Computed values

Within PBEsol, Pb4 Se1 Sn1 Te4 in R3m, No. 160 is found to have a unit cell volume (hexagonal axes, 30 atoms) of 957.3 Å³.
Mo4 S6 Se1 Te1 in P1, No. 1 was studied in r2SCAN+D3(BJ), where its volume of the unit cell equals 230.2 Å³ and its number of formula units Z equals 1.
Within AM05, At2 Ba1 Ca1 H2 O2 in Cm, No. 8 is found to have a unit cell volume of 405.6 Å³ and a number of atoms in the cell of 16.
Within PBEsol, V2W6Sn in Immm is found to have a volume of the unit cell of 280.9 Å³ and a number of formula units Z of 2.
CrB-type ScSi in Cmcm was studied in r²SCAN, where its conventional cell volume equals 144.8 Å³ and its number of atoms in the cell equals 8.
As3 O1 Sr3 Ta1 in Pnma, No. 62 was studied in r2SCAN+rVV10, where its unit cell volume equals 883.5 Å³, its number of atoms in the cell equals 32 and its volume per atom equals 27.61 Å³.
Fe2 Ga2 Ir1 Pt1 Ti2 in P-4m2, No. 115 was studied in r²SCAN, where its unit-cell volume (Z = 1) equals 109.8 Å³.
Within N12, Au1 Y3 in Cmcm, No. 63 is found to have a cell volume of 442.2 Å³ and a number of atoms in the cell of 16.
Within SCAN, Mg6SbAs3 in R-3m is found to have a volume of the conventional unit cell (hexagonal axes) of 733.2 Å³ and a number of formula units Z of 3.
Within rev-vdW-DF2, P4Te3 in R-3m is found to have a cell volume V (hexagonal axes) of 951.0 Å³, a number of atoms in the cell of 42 and a volume per atom of 22.64 Å³.
BaLaGaTaN3 in Cmcm was studied in r²SCAN, where its unit cell volume equals 521.6 Å³ and its number of formula units Z equals 4.
Within r2SCAN+rVV10, Au2 Ir1 Se6 W1 in P1, No. 1 is found to have a cell volume V (40 atoms) of 942.4 Å³ and a volume per atom of 23.56 Å³.
Within MACE-MPA-0 (machine-learned potential), Co5 Ni1 Ru4 in P3m1, No. 156 is found to have a cell volume (Z = 1) of 122.9 Å³ and a volume per atom of 12.29 Å³.
Al1 B2 In1 Sb4 in Pmm2, No. 25 was studied in r²SCAN, where its conventional cell volume equals 197.7 Å³ and its number of formula units Z equals 1.
Ti7Cd2Al2C4 in P-3m1 was studied in r2SCAN+rVV10, where its unit cell volume equals 209.8 Å³, its number of atoms in the cell equals 15 and its volume per atom equals 13.99 Å³.
Al1 In1 N3 Y1 in Cm, No. 8 was studied in SevenNet-0 (machine-learned potential), where its unit-cell volume equals 354.2 Å³, its number of formula units Z equals 4 and its volume per atom equals 14.76 Å³.